Simulation summary

crystal	space group	functional	result
BaGaAlSe<sub>4</sub>	P4/nbm, tetragonal	r2SCAN+rVV10	isochoric heat capacity (50 K) 65.1 J/(mol K); isochoric heat capacity (100 K) 114.8 J/(mol K); isochoric heat capacity (200 K) 151.9 J/(mol K); isochoric heat capacity (298 K) 163.1 J/(mol K); isochoric heat capacity (600 K) 171.5 J/(mol K); isochoric heat capacity (1000 K) 173.6 J/(mol K)
Mn<sub>6</sub>Ge<sub>2</sub>N	P-4m2, tetragonal	r²SCAN	energy above hull 20 meV/atom; cohesive energy 3.82 eV/atom; states at Fermi level 0.52 per eV per atom; unenhanced Sommerfeld coefficient 11.07 mJ/(mol K²); density 6.58 g/cm³